Calculations on La₂ScInO (P4/mmm, #123) with DFT (r2SCAN) yield a nearest-neighbour Sc–O distance of 2.19 Å, a nearest-neighbour La–O distance of 2.61 Å and a nearest-neighbour La–In distance of 3.40 Å.
Calculations on BiScTaO₆ (P4₂nm, #102) with DFT (r2SCAN) yield a nearest-neighbour Ta–O distance of 1.96 Å, a nearest-neighbour Sc–O distance of 2.10 Å and a nearest-neighbour Bi–O distance of 2.20 Å.